Computed values

Task: estimate the r2SCAN+rVV10 result for Ba<sub>2</sub>CdBi<sub>2</sub> (space group Cmc2<sub>1</sub>, #36).
Answer: elastic constant (C11) 65.4 GPa, elastic constant (C12) 24.4 GPa, elastic constant (C13) 22.7 GPa, elastic constant (C22) 49.3 GPa, elastic constant (C23) 20.7 GPa and elastic constant (C33) 32.7 GPa

Q: What does r2SCAN+U+rVV10 give for RbTiBr3 (space group P-1)?
A: The elastic constant (C45) is 0.7 GPa, the elastic constant (C46) is 0.8 GPa and the elastic constant (C56) is 2.5 GPa.

Q: What does r2SCAN+rVV10 give for ZnC<sub>6</sub>H<sub>2</sub>O<sub>4</sub>N<sub>2</sub>·2H<sub>2</sub>O (space group P-1, #2)?
A: The elastic constant (C45) is -7.4 GPa, the elastic constant (C46) is -3.7 GPa and the elastic constant (C56) is 6.9 GPa.

Task: estimate the r2SCAN+rVV10 result for C<sub>10</sub>H<sub>12</sub>CdN<sub>4</sub>O<sub>4</sub> (space group P-1, #2).
Answer: elastic constant (C24) -0.7 GPa, elastic constant (C25) -1.0 GPa, elastic constant (C26) -1.7 GPa, elastic constant (C34) 14.0 GPa, elastic constant (C35) -7.4 GPa and elastic constant (C36) 1.2 GPa

Task: estimate the DFT (r2SCAN) result for bowieite (rhodium(III) sulfide).
Answer: elastic constant (C11) 295 GPa, elastic constant (C12) 86.4 GPa, elastic constant (C13) 81.3 GPa, elastic constant (C22) 279 GPa, elastic constant (C23) 132 GPa and elastic constant (C33) 274 GPa

Q: What does r2SCAN and HSE06 give for La<sub>3</sub>MnFeS<sub>7</sub> (space group P6<sub>3</sub>, #173)?
A: The elastic constant (C11) is 109 GPa, the elastic constant (C12) is 38.6 GPa, the elastic constant (C13) is 47.0 GPa, the elastic constant (C33) is 69.8 GPa and the elastic constant (C44) is 32.9 GPa.

Task: estimate the DFT (r2SCAN) result for LaMgRh<sub>4</sub> (space group F-43m, #216).
Answer: elastic constant (C11) 188 GPa, elastic constant (C12) 132 GPa and elastic constant (C44) 51.4 GPa

Q: What does DFT (r2SCAN) give for Ba<sub>3</sub>Ag<sub>4</sub>Ge<sub>4</sub> (space group Immm, #71)?
A: The elastic constant (C11) is 95.1 GPa, the elastic constant (C12) is 28.9 GPa, the elastic constant (C13) is 38.2 GPa, the elastic constant (C22) is 76.2 GPa, the elastic constant (C23) is 36.6 GPa and the elastic constant (C33) is 90.0 GPa.

Task: estimate the DFT (r2SCAN) result for Mo<sub>2</sub>Ir<sub>2</sub>PtB<sub>5</sub> (space group Imm2, #44).
Answer: elastic constant (C11) 493 GPa, elastic constant (C12) 186 GPa, elastic constant (C13) 170 GPa, elastic constant (C22) 601 GPa, elastic constant (C23) 202 GPa and elastic constant (C33) 464 GPa

Task: estimate the r2SCAN+rVV10 result for C<sub>3</sub>H<sub>2</sub>K<sub>2</sub>O<sub>5</sub> (space group P2<sub>1</sub>/c, #14).
Answer: elastic constant (C44) 9.0 GPa, elastic constant (C55) 13.9 GPa, elastic constant (C66) 15.0 GPa, elastic constant (C15) 4.4 GPa, elastic constant (C25) -1.2 GPa and elastic constant (C35) 2.1 GPa

Task: estimate the DFT (r2SCAN) result for Pd<sub>5</sub>Pt<sub>4</sub>Ga<sub>4</sub> (space group I4/m, #87).
Answer: elastic constant (C11) 210 GPa, elastic constant (C12) 135 GPa, elastic constant (C13) 161 GPa, elastic constant (C33) 266 GPa, elastic constant (C44) 57.3 GPa and elastic constant (C66) 43.0 GPa

Q: What does DFT (r2SCAN) give for Ag2BiScSe4 (space group P2/m)?
A: The elastic constant (C44) is 30.6 GPa, the elastic constant (C55) is 16.8 GPa, the elastic constant (C66) is 13.0 GPa, the elastic constant (C15) is 2.3 GPa, the elastic constant (C25) is 4.5 GPa and the elastic constant (C35) is -10.9 GPa.

Task: estimate the r2SCAN+rVV10 result for C<sub>12</sub>H<sub>13</sub>N<sub>3</sub>S (space group P-1, #2).
Answer: elastic constant (C24) 1.0 GPa, elastic constant (C25) 0.0 GPa, elastic constant (C26) -0.1 GPa, elastic constant (C34) -2.1 GPa, elastic constant (C35) 2.1 GPa and elastic constant (C36) -3.2 GPa

Q: What does r2SCAN+U give for ZnCr<sub>2</sub>O<sub>6</sub> (space group C2/m, #12)?
A: The elastic constant (C44) is 30.7 GPa, the elastic constant (C55) is 45.7 GPa, the elastic constant (C66) is 17.5 GPa, the elastic constant (C15) is -19.0 GPa, the elastic constant (C25) is -14.2 GPa and the elastic constant (C35) is -18.2 GPa.

Task: estimate the DFT (r2SCAN) result for orthorhombic distrontium silicide (space group Pnma, #62).
Answer: elastic constant (C11) 46.7 GPa, elastic constant (C12) 17.0 GPa, elastic constant (C13) 18.0 GPa, elastic constant (C22) 58.4 GPa, elastic constant (C23) 23.4 GPa and elastic constant (C33) 57.5 GPa

Task: estimate the r2SCAN+rVV10 result for C<sub>6</sub>H<sub>14</sub>Cl<sub>3</sub>N<sub>2</sub>NaO<sub>8</sub> (space group P-1, #2).
Answer: elastic constant (C44) 7.6 GPa, elastic constant (C55) 2.4 GPa, elastic constant (C66) 3.2 GPa, elastic constant (C14) -1.7 GPa, elastic constant (C15) -0.7 GPa and elastic constant (C16) -1.8 GPa

Q: What does DFT (r2SCAN) give for YbP<sub>5</sub> (space group P2<sub>1</sub>, #4)?
A: The elastic constant (C46) is -3.1 GPa.

Task: estimate the DFT (r2SCAN) result for Y2GaS (space group Cmcm).
Answer: elastic constant (C11) 130 GPa, elastic constant (C12) 45.4 GPa, elastic constant (C13) 64.8 GPa, elastic constant (C22) 199 GPa, elastic constant (C23) 32.3 GPa and elastic constant (C33) 144 GPa

Task: estimate the r2SCAN+rVV10 result for BaLaAgTeSe<sub>2</sub> (space group Cmcm, #63) (remark: elastically unstable).
Answer: elastic constant (C44) -17.8 GPa, elastic constant (C55) 22.0 GPa and elastic constant (C66) 30.7 GPa

Q: What does DFT (r2SCAN) give for Y(CH<sub>3</sub>ON)<sub>2</sub>(HCO<sub>2</sub>)<sub>3</sub> (space group C2, #5)?
A: The elastic constant (C46) is 0.6 GPa.

Task: estimate the DFT (r2SCAN) result for tungsten diarsenide (WAs<sub>2</sub>) (space group C2/m, #12).
Answer: elastic constant (C44) 99.3 GPa, elastic constant (C55) 94.3 GPa, elastic constant (C66) 94.8 GPa, elastic constant (C15) -14.7 GPa, elastic constant (C25) 0.7 GPa and elastic constant (C35) 16.3 GPa

Q: What does r2SCAN+rVV10 give for InSb<sub>3</sub>Te<sub>6</sub> (space group P2<sub>1</sub>/m, #11)?
A: The elastic constant (C11) is 37.5 GPa, the elastic constant (C12) is 15.5 GPa, the elastic constant (C13) is 21.9 GPa, the elastic constant (C22) is 70.0 GPa, the elastic constant (C23) is 19.0 GPa and the elastic constant (C33) is 32.4 GPa.

Q: What does DFT (r2SCAN) give for YMgAg<sub>4</sub> (space group C2/m, #12)?
A: The elastic constant (C46) is -11.4 GPa.

Q: What does DFT (r2SCAN) give for TaCo<sub>3</sub>Zn<sub>2</sub> (space group Cmmm, #65)?
A: The elastic constant (C11) is 335 GPa, the elastic constant (C12) is 58.7 GPa, the elastic constant (C13) is 114 GPa, the elastic constant (C22) is 323 GPa, the elastic constant (C23) is 119 GPa and the elastic constant (C33) is 266 GPa.